Computed values

At the DFT (r2SCAN) level, monoclinic TbO2H shows a Tb 5d orbital occupancy per atom of 1.2, a Tb 5d-band center vs. VBM (occupied states) of -2.28 eV, an O 2p orbital occupancy per atom of 4.9, an O 2p-band center vs. VBM (occupied states) of -2.08 eV, a H 1s orbital occupancy per atom of 0.3 and a H 1s-band center vs. VBM (occupied states) of -5.83 eV.